Sc2ZnAl5 (space group Pbam); r2SCAN meta-GGA; modulus of elasticity in shear 78.9 GPa; Young's modulus E 185 GPa; Poisson coefficient 0.17; volumetric mass density 3.56 g/cm^3; modulus of hydrostatic compression 92.9 GPa; universal anisotropy index A^U 0.03
K3SnIrCl8 (space group Pmn21); r2SCAN+rVV10; modulus of elasticity in shear 9.4 GPa; Young's modulus E 24.2 GPa; Poisson coefficient 0.29; volumetric mass density 3.44 g/cm^3; modulus of hydrostatic compression 19.1 GPa; universal anisotropy index A^U 0.23
SrMg2InSn (space group I4mm); r2SCAN meta-GGA; modulus of elasticity in shear 29.6 GPa; Young's modulus E 71.8 GPa; Poisson coefficient 0.21; volumetric mass density 4.40 g/cm^3; modulus of hydrostatic compression 41.4 GPa; universal anisotropy index A^U 0.11
MgV4O8 (space group Cm); r2SCAN+U; modulus of elasticity in shear 59.9 GPa; Young's modulus E 157 GPa; Poisson coefficient 0.31; volumetric mass density 3.96 g/cm^3; modulus of hydrostatic compression 134 GPa; universal anisotropy index A^U 0.51
NaCl-type ThN; DFT (PBEsol); modulus of elasticity in shear 91 GPa; Young's modulus E 237 GPa
La4ScTe5 (space group R-3m); r2SCAN meta-GGA; modulus of elasticity in shear 24 GPa; Young's modulus E 64 GPa
CsKMo3O10 (space group P-1); r2SCAN meta-GGA; modulus of elasticity in shear 10.9 GPa; Young's modulus E 28.1 GPa; Poisson coefficient 0.29; volumetric mass density 4.05 g/cm^3; modulus of hydrostatic compression 18.5 GPa; universal anisotropy index A^U 2.7
La2Rh2Si (space group C2/c); r2SCAN meta-GGA; modulus of elasticity in shear 21.8 GPa; Young's modulus E 60.4 GPa; Poisson coefficient 0.39; volumetric mass density 7.89 g/cm^3; modulus of hydrostatic compression 86.0 GPa; universal anisotropy index A^U 2.1
YFeIrO6 (space group P-31c); r2SCAN+U; modulus of elasticity in shear 74.9 GPa; Young's modulus E 196 GPa; Poisson coefficient 0.31; volumetric mass density 6.92 g/cm^3; modulus of hydrostatic compression 164 GPa; universal anisotropy index A^U 0.84
Cs2Te2 (space group Pbam); r2SCAN+rVV10; modulus of elasticity in shear 10 GPa; Young's modulus E 25 GPa
BiSe2 (space group C2/m); r2SCAN+D4; modulus of elasticity in shear 8 GPa; Young's modulus E 21 GPa
Sc3Mg2Ni3 (space group P63/mcm); r2SCAN meta-GGA; modulus of elasticity in shear 28.7 GPa; Young's modulus E 77.3 GPa; Poisson coefficient 0.35; volumetric mass density 4.33 g/cm^3; modulus of hydrostatic compression 83.8 GPa; universal anisotropy index A^U 0.11
C3H4N4Na2O7 (space group C2/c); r2SCAN+rVV10; modulus of elasticity in shear 11.4 GPa; Young's modulus E 30.4 GPa; Poisson coefficient 0.33; volumetric mass density 2.06 g/cm^3; modulus of hydrostatic compression 27.8 GPa; universal anisotropy index A^U 3.0
MgHfPd (space group P4/nmm); r2SCAN meta-GGA; modulus of elasticity in shear 46.2 GPa; Young's modulus E 119 GPa; Poisson coefficient 0.28; volumetric mass density 9.29 g/cm^3; modulus of hydrostatic compression 88.8 GPa; universal anisotropy index A^U 0.70
Mg3VO4 (space group P4/mmm); r2SCAN+U; modulus of elasticity in shear 128 GPa; Young's modulus E 307 GPa
ScNiPdIn (space group F-43m); r2SCAN meta-GGA; modulus of elasticity in shear 48.0 GPa; Young's modulus E 128 GPa; Poisson coefficient 0.34; volumetric mass density 8.26 g/cm^3; modulus of hydrostatic compression 132 GPa; universal anisotropy index A^U 1.0
MnNi2Ga3 (space group P4/mmm); r2SCAN meta-GGA; modulus of elasticity in shear 56.4 GPa; Young's modulus E 149 GPa; Poisson coefficient 0.32; volumetric mass density 8.36 g/cm^3; modulus of hydrostatic compression 137 GPa; universal anisotropy index A^U 1.9
Sr3SbBO3 (space group P63/mmc); r2SCAN meta-GGA; modulus of elasticity in shear 38.6 GPa; Young's modulus E 94.6 GPa; Poisson coefficient 0.23; volumetric mass density 4.35 g/cm^3; modulus of hydrostatic compression 56.1 GPa; universal anisotropy index A^U 0.20
Pr2WC2 (space group P42/mnm); r2SCAN meta-GGA; modulus of elasticity in shear 70.6 GPa; Young's modulus E 180 GPa; Poisson coefficient 0.27; volumetric mass density 9.06 g/cm^3; modulus of hydrostatic compression 132 GPa; universal anisotropy index A^U 0.14
Na2Sb(SO4)F3 (space group Cmce); r2SCAN meta-GGA; modulus of elasticity in shear 15.7 GPa; Young's modulus E 41.1 GPa; Poisson coefficient 0.31; volumetric mass density 3.59 g/cm^3; modulus of hydrostatic compression 36.0 GPa; universal anisotropy index A^U 0.95
AgIn2AsSe2 (space group I-4m2); r2SCAN+rVV10; modulus of elasticity in shear 16.2 GPa; Young's modulus E 44.2 GPa; Poisson coefficient 0.37; volumetric mass density 5.68 g/cm^3; modulus of hydrostatic compression 55.2 GPa; universal anisotropy index A^U 0.71
Ca2Pd3As2 (space group C2/m); r2SCAN meta-GGA; modulus of elasticity in shear 29.6 GPa; Young's modulus E 79.3 GPa; Poisson coefficient 0.34; volumetric mass density 6.79 g/cm^3; modulus of hydrostatic compression 81.5 GPa; universal anisotropy index A^U 1.8
BaMnSnF6 (space group P3); r2SCAN+U; modulus of elasticity in shear 22.6 GPa; Young's modulus E 58.9 GPa; Poisson coefficient 0.31; volumetric mass density 5.05 g/cm^3; modulus of hydrostatic compression 49.2 GPa; universal anisotropy index A^U 0.29
LaMnN2 (space group P1); r2SCAN meta-GGA; modulus of elasticity in shear 60.7 GPa; Young's modulus E 157 GPa; Poisson coefficient 0.29; volumetric mass density 6.19 g/cm^3; modulus of hydrostatic compression 125 GPa; universal anisotropy index A^U 0.09
AlB2-type TiB2 (space group P6/mmm); r2SCAN meta-GGA; modulus of elasticity in shear 266 GPa; Young's modulus E 596 GPa [experiment: shear modulus = 230 GPa (300 K), Young's modulus = 540 GPa (ceramic, density 4.5 g/cm3)]
IrGaAl4 (space group I41/amd); r2SCAN meta-GGA; modulus of elasticity in shear 51.8 GPa; Young's modulus E 133 GPa; Poisson coefficient 0.29; volumetric mass density 5.86 g/cm^3; modulus of hydrostatic compression 104 GPa; universal anisotropy index A^U 0.34
Sc2TiNiIr2Al3 (space group Amm2); r2SCAN meta-GGA; modulus of elasticity in shear 60.5 GPa; Young's modulus E 160 GPa; Poisson coefficient 0.32; volumetric mass density 7.72 g/cm^3; modulus of hydrostatic compression 147 GPa; universal anisotropy index A^U 1.1
UC5O6N2H2 (space group C2/c); r2SCAN+rVV10; modulus of elasticity in shear 20 GPa; Young's modulus E 49 GPa
stannite Cu2HgSiTe4; r2SCAN+rVV10; modulus of elasticity in shear 24 GPa; Young's modulus E 63 GPa
ZrPdIn5 (space group P4/mmm); r2SCAN meta-GGA; modulus of elasticity in shear 25.7 GPa; Young's modulus E 70.0 GPa; Poisson coefficient 0.36; volumetric mass density 8.25 g/cm^3; modulus of hydrostatic compression 83.1 GPa; universal anisotropy index A^U 0.16
La6SiN4 (space group Cmcm); r2SCAN meta-GGA; modulus of elasticity in shear 43.1 GPa; Young's modulus E 111 GPa; Poisson coefficient 0.29; volumetric mass density 6.43 g/cm^3; modulus of hydrostatic compression 87.1 GPa; universal anisotropy index A^U 0.06
VSi23O48 (space group C2); r2SCAN meta-GGA; modulus of elasticity in shear 40 GPa; Young's modulus E 88 GPa